Calculated properties

Within HSE06@PBE, trigonal CaZn<sub>2</sub>P<sub>2</sub> (space group P-3m1, no. 164) is found to have a calculated smallest direct gap of 1.923 eV.

Within DFT (LDA), wurtzite AlAs (space group P6<sub>3</sub>mc, no. 186) is found to have a calculated smallest direct gap of 1.775 eV. When AlAs (zincblende, F-43m) is measured, the smallest direct gap is 3.14 eV (300 K, transmission).

Hf4SSe7 (space group Cm) was studied in PBE0@PBE, where its calculated smallest direct gap equals 1.768 eV.

Within DFT-PBEsol, antifluorite Rb2S (space group Fm-3m) is found to have a calculated smallest direct gap of 2.465 eV.